With r²SCAN+rVV10, we obtain for monoclinic CuSnSbTe₃ in No. 11 an energy above hull of 57 meV/atom, a cohesive energy of 3.10 eV/atom, a states at Fermi level of 0.26 per eV per atom, an unenhanced Sommerfeld coefficient of 3.60 mJ/(mol K²), a density of 6.44 g/cm³ and a formation energy with spin-orbit coupling of -0.103 eV/atom.

With r²SCAN+U, we obtain for orthorhombic Ba₄FeIr₂O₁₀ in No. 36 an energy above hull of 0.0 meV/atom, a states at Fermi level of 0.23 per eV per atom, an unenhanced Sommerfeld coefficient of 9.2 mJ/(mol K²), a density of 7.53 g/cm³ and a formation energy with spin-orbit coupling of -2.188 eV/atom.

With r2SCAN, we obtain for rhombohedral CaPdGaSn in No. 160 an energy above hull of 46 meV/atom, a cohesive energy of 3.74 eV/atom, a states at Fermi level of 0.36 per eV per atom, an unenhanced Sommerfeld coefficient of 3.40 mJ/(mol K²), a density of 6.10 g/cm³ and a formation energy with spin-orbit coupling of -0.663 eV/atom.

With r2SCAN, we obtain for tetragonal CuAu₂Zn in No. 123 an energy above hull of 0.0 meV/atom, a cohesive energy of 3.21 eV/atom, a states at Fermi level of 0.29 per eV per atom, an unenhanced Sommerfeld coefficient of 2.72 mJ/(mol K²), a density of 14.42 g/cm³ and a formation energy with spin-orbit coupling of -0.162 eV/atom.

With r2SCAN, we obtain for Ca3Ag2InAl6 in R-3m an energy above hull of 30 meV/atom, a cohesive energy of 3.33 eV/atom, a states at Fermi level of 0.38 per eV per atom, an unenhanced Sommerfeld coefficient of 10.8 mJ/(mol K²) and a density of 4.07 g/cm³.

With r2SCAN, we obtain for Sc4CuZn2Ga in R-3m an energy above hull of 11 meV/atom, a cohesive energy of 3.67 eV/atom, a states at Fermi level of 0.66 per eV per atom, an unenhanced Sommerfeld coefficient of 12.40 mJ/(mol K²) and a density of 5.08 g/cm³.

Calculations on tetragonal Fe₄CoSi in No. 123 with r2SCAN yield an energy above hull of 69 meV/atom, a cohesive energy of 4.84 eV/atom, a states at Fermi level of 0.52 per eV per atom, an unenhanced Sommerfeld coefficient of 7.38 mJ/(mol K²) and a density of 7.70 g/cm³.

Calculations on tetragonal HfTa₂Nb₃ in No. 123 with r2SCAN yield an energy above hull of 52 meV/atom, a cohesive energy of 6.88 eV/atom, a states at Fermi level of 1.60 per eV per atom, an unenhanced Sommerfeld coefficient of 22.56 mJ/(mol K²), a density of 12.13 g/cm³ and a formation energy with spin-orbit coupling of 0.042 eV/atom.

Calculations on tetragonal Rh₂FeGe in No. 123 with r2SCAN yield an energy above hull of 75 meV/atom, a cohesive energy of 5.19 eV/atom, a states at Fermi level of 0.61 per eV per atom, an unenhanced Sommerfeld coefficient of 5.80 mJ/(mol K²) and a density of 10.24 g/cm³.

With r2SCAN, we obtain for triclinic Mg₄In₂Sn₃ in No. 2 an energy above hull of 115 meV/atom, a cohesive energy of 2.44 eV/atom, a states at Fermi level of 0.38 per eV per atom, an unenhanced Sommerfeld coefficient of 8.10 mJ/(mol K²), a density of 5.31 g/cm³ and a formation energy with spin-orbit coupling of -0.058 eV/atom.

Calculations on orthorhombic FeCo₁₄Zn in No. 38 with r2SCAN yield an energy above hull of 65 meV/atom, a cohesive energy of 4.49 eV/atom, a states at Fermi level of 0.80 per eV per atom, an unenhanced Sommerfeld coefficient of 30.1 mJ/(mol K²) and a density of 8.97 g/cm³.

Calculations on tetragonal FeNi₄Cu₃ in No. 139 with r2SCAN yield an energy above hull of 81 meV/atom, a cohesive energy of 4.35 eV/atom, a states at Fermi level of 0.60 per eV per atom, an unenhanced Sommerfeld coefficient of 11.20 mJ/(mol K²) and a density of 9.08 g/cm³.

Calculations on orthorhombic ordered Sr₀.₅Ca₀.₅Cu in No. 38 with r2SCAN yield an energy above hull of 32 meV/atom, a cohesive energy of 2.98 eV/atom, a states at Fermi level of 0.56 per eV per atom, an unenhanced Sommerfeld coefficient of 2.64 mJ/(mol K²) and a density of 4.07 g/cm³.

Calculations on tetragonal Ca₂MnIr₄Ga₃ in No. 115 with r2SCAN yield an energy above hull of 27 meV/atom, a cohesive energy of 5.04 eV/atom, a states at Fermi level of 0.33 per eV per atom, an unenhanced Sommerfeld coefficient of 7.7 mJ/(mol K²), a density of 10.2 g/cm³ and a formation energy with spin-orbit coupling of -0.579 eV/atom.

With r²SCAN+rVV10, we obtain for NiTeF2 in P2/c an energy above hull of 169 meV/atom, a cohesive energy of 3.83 eV/atom, a states at Fermi level of 0.15 per eV per atom, an unenhanced Sommerfeld coefficient of 1.40 mJ/(mol K²), a density of 5.29 g/cm³ and a formation energy with spin-orbit coupling of -1.540 eV/atom.

With r2SCAN, we obtain for tetragonal TiRu₅Si₄ in No. 123 an energy above hull of 87 meV/atom, a cohesive energy of 6.18 eV/atom, a states at Fermi level of 0.24 per eV per atom, an unenhanced Sommerfeld coefficient of 5.7 mJ/(mol K²) and a density of 8.66 g/cm³.

With r2SCAN, we obtain for trigonal BaCaAu₂As₂ in No. 164 an energy above hull of 0.0 meV/atom, a cohesive energy of 3.83 eV/atom, a states at Fermi level of 0.04 per eV per atom, an unenhanced Sommerfeld coefficient of 0.48 mJ/(mol K²), a density of 8.06 g/cm³ and a formation energy with spin-orbit coupling of -1.048 eV/atom.

With r2SCAN, we obtain for tetragonal CaRh₂Ga₂ in No. 129 an energy above hull of 14 meV/atom, a cohesive energy of 4.49 eV/atom, a states at Fermi level of 0.33 per eV per atom, an unenhanced Sommerfeld coefficient of 3.90 mJ/(mol K²) and a density of 7.09 g/cm³.

With r²SCAN+rVV10, we obtain for monoclinic Au₃In₂Bi₂ in No. 12 an energy above hull of 108 meV/atom, a cohesive energy of 3.17 eV/atom, a states at Fermi level of 0.37 per eV per atom, an unenhanced Sommerfeld coefficient of 6.09 mJ/(mol K²), a density of 11.94 g/cm³ and a formation energy with spin-orbit coupling of -0.033 eV/atom.

Calculations on Sc2Hf3Fe2 in C2/m with r2SCAN yield an energy above hull of 111 meV/atom, a cohesive energy of 5.21 eV/atom, a states at Fermi level of 0.80 per eV per atom, an unenhanced Sommerfeld coefficient of 13.23 mJ/(mol K²), a density of 9.07 g/cm³ and a formation energy with spin-orbit coupling of -0.008 eV/atom.

Calculations on orthorhombic Y₅Zn₂Se₂ in No. 64 with r2SCAN yield an energy above hull of 78 meV/atom, a cohesive energy of 4.20 eV/atom, a states at Fermi level of 0.69 per eV per atom, an unenhanced Sommerfeld coefficient of 14.58 mJ/(mol K²) and a density of 5.56 g/cm³.

Calculations on Y5Rh2In in I4/mcm with r2SCAN yield an energy above hull of 17 meV/atom, a cohesive energy of 4.91 eV/atom, a states at Fermi level of 0.84 per eV per atom, an unenhanced Sommerfeld coefficient of 15.92 mJ/(mol K²) and a density of 6.20 g/cm³.

With r2SCAN, we obtain for rhombohedral Ce₃Y₅N₈ in No. 166 an energy above hull of 15 meV/atom, a cohesive energy of 6.27 eV/atom, a states at Fermi level of 0.39 per eV per atom, an unenhanced Sommerfeld coefficient of 14.7 mJ/(mol K²) and a density of 6.63 g/cm³.

With r²SCAN+rVV10, we obtain for rhombohedral La₂GeS in No. 166 an energy above hull of 37 meV/atom, a cohesive energy of 5.62 eV/atom, a states at Fermi level of 0.23 per eV per atom, an unenhanced Sommerfeld coefficient of 2.12 mJ/(mol K²) and a density of 5.63 g/cm³.

Calculations on Rb3CoAg2H9 in R-3m with r2SCAN yield an energy above hull of 83 meV/atom, a cohesive energy of 2.35 eV/atom, a states at Fermi level of 0.19 per eV per atom, an unenhanced Sommerfeld coefficient of 6.8 mJ/(mol K²) and a density of 4.20 g/cm³.

With r2SCAN, we obtain for tetragonal IrAgZn₂ in No. 123 an energy above hull of 61 meV/atom, a cohesive energy of 3.40 eV/atom, a states at Fermi level of 0.26 per eV per atom, an unenhanced Sommerfeld coefficient of 2.40 mJ/(mol K²), a density of 12.31 g/cm³ and a formation energy with spin-orbit coupling of -0.151 eV/atom.

Calculations on orthorhombic LuPa₂O₆ in No. 71 with r2SCAN yield an energy above hull of 0.0 meV/atom, a cohesive energy of 7.73 eV/atom, a states at Fermi level of 0.33 per eV per atom, an unenhanced Sommerfeld coefficient of 7.11 mJ/(mol K²), a density of 10.44 g/cm³ and a formation energy with spin-orbit coupling of -3.955 eV/atom.

With r²SCAN+rVV10, we obtain for rhombohedral Rh₃Te₈ in No. 148 an energy above hull of 0.0 meV/atom, a cohesive energy of 3.82 eV/atom, a states at Fermi level of 0.30 per eV per atom, an unenhanced Sommerfeld coefficient of 7.8 mJ/(mol K²), a density of 8.19 g/cm³ and a formation energy with spin-orbit coupling of -0.403 eV/atom.

Calculations on tetragonal CaFeNiGe₂ in No. 119 with r2SCAN yield an energy above hull of 46 meV/atom, a cohesive energy of 4.25 eV/atom, a states at Fermi level of 0.46 per eV per atom, an unenhanced Sommerfeld coefficient of 5.40 mJ/(mol K²) and a density of 5.91 g/cm³.

Calculations on cubic TiCoIrAl in No. 216 with r2SCAN yield an energy above hull of 0.0 meV/atom, a cohesive energy of 5.93 eV/atom, a states at Fermi level of 0.28 per eV per atom, an unenhanced Sommerfeld coefficient of 2.68 mJ/(mol K²), a density of 10.07 g/cm³ and a formation energy with spin-orbit coupling of -0.894 eV/atom.

Calculations on tetragonal Y₃CrPt₁₂ in No. 123 with r2SCAN yield an energy above hull of 22 meV/atom, a cohesive energy of 6.11 eV/atom, a states at Fermi level of 0.84 per eV per atom, an unenhanced Sommerfeld coefficient of 31.7 mJ/(mol K²), a density of 16.6 g/cm³ and a formation energy with spin-orbit coupling of -0.817 eV/atom.

Calculations on YbPd3 in Pm-3m with r2SCAN yield an energy above hull of 0.0 meV/atom, a cohesive energy of 4.31 eV/atom, a states at Fermi level of 1.72 per eV per atom, an unenhanced Sommerfeld coefficient of 16.20 mJ/(mol K²), a density of 12.08 g/cm³ and a formation energy with spin-orbit coupling of -0.749 eV/atom.